Simulation summary

compound  symmetry  system  functional  result
Al5 Pd1 Y1  P4/mmm  -  HSE06 hybrid DFT  bulk modulus 95 GPa
CuCl2·2H2O  Pmna  -  r2SCAN+rVV10  gap slope with pressure -72.6 meV/GPa; calculated gap slope with log volume 1.61 eV; calculated least direct gap slope with log volume 1.61 eV; log moment slope with log volume 0.12; hydrostatic bulk modulus 22.2 GPa
Ni3 Rh1 Sc4  Pmmm  -  r2SCAN meta-GGA  permittivity at 633 nm (ε1) -2.3; permittivity at 633 nm (ε2) 7.4
Ba2 La2 O5  C2/m  at the lattice parameters of Ba$_2$Y$_2$O$_5$  GGA-PBEsol  lowest optical phonon at the zone centre (negative if imaginary) 84.62 cm⁻¹